First-principles data

scandium zirconium selenide (ScZrSe) (Cmcm) by r²SCAN -> Sc–Se nearest-neighbor distance 2.72 Å, Zr–Se nearest-neighbor distance 2.74 Å
Ti-Ni-Cu compound Ti6Ni5Cu (P-1) by r²SCAN -> Ti–Ni nearest-neighbor distance 2.40 Å, Ti–Cu nearest-neighbor distance 2.58 Å, shortest Ti–Ti distance 2.65 Å
Zr-Ag-Ga compound Zr2AgGa2 (C2/m) by r²SCAN -> shortest Ga–Ga distance 2.44 Å, Ag–Ga nearest-neighbor distance 2.50 Å, Zr–Ga nearest-neighbor distance 2.80 Å
La-Pt-Sn compound La2PtSn4 (Amm2) by r²SCAN -> Pt–Sn nearest-neighbor distance 2.61 Å, shortest Sn–Sn distance 2.89 Å, La–Sn nearest-neighbor distance 3.34 Å
Cr-Rh-Ga compound CrRh6Ga5 (Cmmm) by r²SCAN -> Rh–Ga nearest-neighbor distance 2.57 Å, Cr–Rh nearest-neighbor distance 2.63 Å
Sc-Pd-Bi compound Sc5Pd2Bi (I4/mcm) by r²SCAN -> Sc–Pd nearest-neighbor distance 2.81 Å, Sc–Bi nearest-neighbor distance 3.10 Å
LaSnTe (I4/mmm) by r2SCAN+rVV10 -> shortest Sn–Sn distance 3.09 Å, La–Te nearest-neighbor distance 3.22 Å
CeBiO2Cl2 (P4mm) by r2SCAN+U -> Bi–O nearest-neighbor distance 2.30 Å, Ce–O nearest-neighbor distance 2.39 Å, Ce–Cl nearest-neighbor distance 3.06 Å
Rh-Ga-Sn compound Rh5Ga4Sn (P4/mmm) by r²SCAN -> Rh–Ga nearest-neighbor distance 2.59 Å, Rh–Sn nearest-neighbor distance 2.83 Å
europium silver silicide (EuAg2Si2) (I4/mmm) by r²SCAN -> shortest Si–Si distance 2.30 Å, Ag–Si nearest-neighbor distance 2.61 Å, Eu–Si nearest-neighbor distance 3.24 Å
Y-Fe-Ni compound YFeNi (Imma) by r²SCAN -> shortest Fe–Fe distance 2.49 Å, Fe–Ni nearest-neighbor distance 2.58 Å, Y–Ni nearest-neighbor distance 2.96 Å
Pd-Au-Sn compound Pd6AuSn (P4/mmm) by r²SCAN -> shortest Pd–Pd distance 2.78 Å, Pd–Sn nearest-neighbor distance 2.78 Å, Pd–Au nearest-neighbor distance 2.81 Å
CrMn2Fe6 (C2/m) by r²SCAN -> shortest Fe–Fe distance 2.42 Å, Mn–Fe nearest-neighbor distance 2.48 Å, Cr–Mn nearest-neighbor distance 2.50 Å
K3PaO4 (Cmmm) by r²SCAN -> Pa–O nearest-neighbor distance 2.03 Å, K–O nearest-neighbor distance 2.68 Å
Pu2Br3F2 (C2/m) by r2SCAN+rVV10 -> Pu–F nearest-neighbor distance 2.38 Å, Pu–Br nearest-neighbor distance 2.97 Å
Ti-Pd-Au compound Ti4Pd3Au2 (C2/m) by r²SCAN -> Ti–Pd nearest-neighbor distance 2.70 Å, Ti–Au nearest-neighbor distance 2.75 Å
CsTlWBr6 (P-31c) by r2SCAN+U+rVV10 -> W–Br nearest-neighbor distance 2.56 Å, Tl–Br nearest-neighbor distance 3.31 Å, Cs–Br nearest-neighbor distance 3.51 Å
Ca-Pd-Bi compound CaPd12Bi3 (P4/mmm) by r²SCAN -> Pd–Bi nearest-neighbor distance 2.81 Å, shortest Pd–Pd distance 2.84 Å, Ca–Pd nearest-neighbor distance 2.90 Å
RbPt2S3 (R-3m) by r²SCAN -> Pt–S nearest-neighbor distance 2.34 Å, Rb–S nearest-neighbor distance 3.45 Å
trirutile-type nickel antimonate by r2SCAN+U -> Sb–O nearest-neighbor distance 1.98 Å, Ni–O nearest-neighbor distance 2.04 Å
Eu2FeVO6 (P21/c) by r2SCAN+U -> V–O nearest-neighbor distance 1.88 Å, Fe–O nearest-neighbor distance 2.01 Å, Eu–O nearest-neighbor distance 2.39 Å
Ba-Au-Sn compound BaAu2Sn2 (I4/mmm) by r²SCAN -> Au–Sn nearest-neighbor distance 2.78 Å, Ba–Au nearest-neighbor distance 3.71 Å
V-Fe-Co compound V2Fe2Co (Cmc2_1) by r²SCAN -> shortest Fe–Fe distance 2.37 Å, V–Co nearest-neighbor distance 2.43 Å, V–Fe nearest-neighbor distance 2.43 Å
Sc-Pd-Cu compound Sc3Pd2Cu (P4/mmm) by r²SCAN -> Sc–Cu nearest-neighbor distance 2.81 Å, Sc–Pd nearest-neighbor distance 2.84 Å
hafnium titanium zinc nitride (HfTi2ZnN) (P4/mmm) by r²SCAN -> Ti–N nearest-neighbor distance 2.04 Å, Hf–N nearest-neighbor distance 2.20 Å, Hf–Zn nearest-neighbor distance 2.89 Å
thallium actinium uranium sulfide (Tl3Ac3US8) (R-3m) by r2SCAN+rVV10 -> U–S nearest-neighbor distance 2.74 Å, Ac–S nearest-neighbor distance 2.96 Å, Tl–S nearest-neighbor distance 3.26 Å
Sc-Co-Pd compound Sc2CoPd (Fm-3m) by r²SCAN -> Sc–Co nearest-neighbor distance 2.80 Å, Sc–Pd nearest-neighbor distance 2.80 Å
La-Au-In compound La3AuIn2 (P4/mmm) by r²SCAN -> La–Au nearest-neighbor distance 3.26 Å, La–In nearest-neighbor distance 3.44 Å
As4Ce3Cu4O2 (I4/mmm) by r²SCAN -> Ce–O nearest-neighbor distance 2.35 Å, Cu–As nearest-neighbor distance 2.42 Å, Ce–As nearest-neighbor distance 3.13 Å
La2PSe (Pmmn) by r2SCAN+rVV10 -> La–P nearest-neighbor distance 2.93 Å, La–Se nearest-neighbor distance 3.03 Å
CuMnWO6 (P42nm) by r2SCAN+U -> Mn–O nearest-neighbor distance 1.87 Å, W–O nearest-neighbor distance 1.90 Å, Cu–O nearest-neighbor distance 1.99 Å
strontium chromium fluoride (SrCrF5) (P2_12_12_1) by r2SCAN+U -> Cr–F nearest-neighbor distance 1.87 Å, Sr–F nearest-neighbor distance 2.40 Å